Calculated properties

Compound  Space group  Theory  Remark  Enthalpy of formation [eV/atom]
Ta6TeSe2  C2/m  r2SCAN+rVV10  -  -0.4
Co6BSnPb  P42/mmc  DFT (r2SCAN)  doubtful: it includes the strain energy of another functional's geometry  0.2
RaTiO3  R3m  r2SCAN+rVV10  -  -3.4
rhombohedral As2Te2Se  R-3m, rhombohedral  HSE06+D3  -  0.0
rhombohedral SrFeBi2O6  R3, rhombohedral  DFT (r2SCAN)  -  -1.6
rhombohedral Cu3VTe3Se  R3m, rhombohedral  DFT (r2SCAN)  -  -0.4
cubic NbFe  Pm-3m, cubic  DFT (r2SCAN)  -  0.1
hexagonal AuCN  P6mm, hexagonal  PET-MAD-S 1.6+D3(BJ) (machine-learned potential)  doubtful: it relaxed to a cell whose proportions differ from the given one's by over 8%  0.3
monoclinic MgAg4Sn  C2/m, monoclinic  DFT (r2SCAN)  -  -0.1
CuTiSe2  Cm  DFT (r2SCAN)  -  -0.9
ZrGeTe4  Cmc21  vdW-DF-cx  -  -0.5
alpha-BiB3O6  -  DFT (PBEsol)  -  -2.2